Calculations on wurtzite BeO in P63mc with PBEsol (remark: the highest of several in any direction) yield a long-wavelength LO phonon frequency ω$_{LO}$ of 1083 cm-1. In the lab, it shows a zone-centre LO phonon of 1097 cm⁻¹ (wurtzite (bromellite), E1).
Calculations on sulvanite VCu$_{3}$S$_{4}$ in #215 with revPBE+D3 (remark: the highest of several) yield a long-wavelength LO phonon frequency ω$_{LO}$ of 446 cm-1.